Computed values

[r2SCAN] lanthanum scandate (LaScO₃) (P6₃/mmc, no. 194): occupation n_2p per O atom = 4.9, DOS-weighted average of E − E_VBM over occupied O 2p states = -1.59 eV
[r2SCAN] LiSrCeS₃ (Pnma, no. 62): mean net atomic charge of Li from Bader analysis = 0.86 e, mean net atomic charge of Sr from Bader analysis = 1.55 e, mean net atomic charge of Ce from Bader analysis = 1.90 e, mean net atomic charge of S from Bader analysis = -1.44 e
[r2SCAN] Y₂ScRh₅B₂ (P4/mbm, no. 127): V/N = 15 Å3/atom
[r2SCAN] Ba₄CaCu₃O₉ (Pm-3n, no. 223): Im ε_inter at ħω = 0.5 eV = 9.4, Im ε_inter at ħω = 0.75 eV = 3.9, Im ε_inter at ħω = 1 eV = 2.2, Im ε_inter at ħω = 1.25 eV = 2.1, Im ε_inter at ħω = 1.5 eV = 1.5, Im ε_inter at ħω = 2 eV = 1.0
[r2SCAN+rVV10] TlAg₄In₃S₈ (P-4m2, no. 115): mass per unit volume = 5.25 g/cm3, E_compound − E_competing phases = 25 meV per atom, cohesive energy = 3.43 eV per atom
[N12] InAlPAs (P3m1), -3% uniaxial strain along [1-100]: calculated E_g^dir = 1.374 eV
[r2SCAN+rVV10] H₂SI₂ (P2₁/c, no. 14): principal EFG component V_zz at the S site = 12.2 ×10²¹ V/m², η_Q(S) = 0.92, absolute value of eQV_zz/h at the sulfur nucleus = 20.4 MHz, highest zero-field quadrupole resonance frequency of the S nuclei = 11.6 MHz
[r2SCAN+U shifted to the HSE06 gap] MnCrV4O12 (P1): refractive index extrapolated to infinite wavelength = 2.26, electronic part of the relative permittivity (ε_el) = 5.12, optical constant n at 589 nm = 2.38, zero-frequency electronic birefringence Δn(0) = 0.206, birefringence Δn at 589 nm = 0.336, energy at which direct absorption first reaches 1 per micrometre = 1.53 eV
[r2SCAN] LaRu₄B₄ (P4₂/n, no. 86): occupation n_5d per La atom = 2.0, occupied La 5d band center relative to the Fermi level = -2.85 eV, occupation n_4f per La atom = 0.2, occupied La 4f band center relative to the Fermi level = -1.86 eV, occupation n_4d per Ru atom = 7.1, occupied Ru 4d band center relative to the Fermi level = -2.95 eV
[HSE06] Na2CoGaO4 (R-3m): calculated VBM–CBM gap = 4.3 eV
[HSE06] CsAgCl2 (Cmcm), S on Cl's site, site 4c at 0 0.72 0.25 (remark: further charges may be stable): transition level ε(-/0) measured from the VBM = 1.21 eV, transition level ε(-/0) measured down from the CBM = 2.58 eV
[r2SCAN+rVV10 with HSE06 band edges] graphite/PtTe₂ monolayer contact (remark: this method failed a lab check: a barrier's change between two contacts, against spectra): electron Schottky barrier = 0.528 eV, hole Schottky barrier = 0.123 eV
[r2SCAN+rVV10 with HSE06 band edges] As₂Se₃(010)/PbZrO₃(100) heterojunction: VBO (film − the substrate) = 0.74 eV, CBO (film − the substrate) = -0.83 eV
[r2SCAN] awaruite (Ni₃Fe), (001) in-plane biaxial strain of -1.2%: mass per unit volume = 8.974 g/cm3, mean NN distance = 2.455 angstrom, minimum first-shell coordination distance d_min of Ni = 2.455 angstrom, distance from Ni to its farthest first-shell neighbor = 2.486 angstrom, out-of-plane strain ε_⊥ for the (001) orientation = 1.325 %
[r2SCAN] Ca₂InSi₂ (P4/mbm, no. 127): Ca-3d N(E_F) per eV per Ca atom = 0.29, In-5s N(E_F) per eV per In atom = 0.069, In-5p N(E_F) per eV per In atom = 0.24, Si-3p N(E_F) per eV per Si atom = 0.30
[r2SCAN] strontium iron niobate (Sr₂FeNbO₆) (C2/m, no. 12), ε = +2.4% along [010], all other strain components zero (remark: not the ground state): net magnetization = 0.5 μB/atom
[r2SCAN] Cu₂Cr₃SnS₈ (R-3m, no. 166), for T = 300 K (remark: metallic, and in good metals electrons carry most of the heat; the lattice part leaves out scattering by electrons, so may be too high): phonon thermal conductivity = 13 W/(m K), isotopically pure lattice thermal conductivity = 13 W/(m K), phonon thermal conductivity for a grain size of 100 nm = 4.7 W/(m K), lattice thermal diffusivity = 6.1 mm²/s, ρc_v = 2.06 MJ/(m³ K), heat-capacity-weighted phonon–phonon linewidth in per cent of frequency = 1.1
[r2SCAN+rVV10] C₄₀H₂₄F₄N₂O₈Ru₂ (P-1, no. 2): mass per unit volume = 1.64 g/cm3
[r2SCAN] LaMgGeH (P4/nmm): occupation n_5d per La atom = 2.0, occupied La 5d band center relative to the Fermi level = -3.31 eV, occupation n_4f per La atom = 0.2, occupied La 4f band center relative to the Fermi level = -2.20 eV, occupation n_4s per Ge atom = 1.5, occupied Ge 4s band center relative to the Fermi level = -8.71 eV
[r2SCAN] V₄W₃Mn(110) slab (P4/mmm, no. 123), 4.2 Å slab: E_surf = 3.2 J m⁻²
[PBEsol] rubidium tetrafluoroaurate (RbAuF₄) (P4/mmm, no. 123), at 10 gigapascals: calculated VBM–CBM gap = 0.0 eV
[r2SCAN] Ni₂Au₃Zn₄ (C2/m, no. 12): bare Drude plasma energy = 6.63 eV, minimum Drude plasma frequency over polarization directions = 5.97 eV, −Re(ε)/Im(ε) at a wavelength of 633 nm = 0.50, percentage of solar radiation absorbed by an opaque slab = 33 %, luminous transmittance of a 10 nm thick film = 28 %, hyperbolic spectral bandwidth Δ(ħω) = 0.00 eV
[r2SCAN+rVV10] Rb₃Ca₂MgCl₉ (P-3m1, no. 164): m_e* in the ab plane = 0.42 m₀, effective electron mass in the c direction = 0.41 m₀
[r2SCAN] yttrium monocarbide (YC) (C2/m, no. 12), (010)-oriented surface, 7.0 Å slab: vacuum work function = 3.2 eV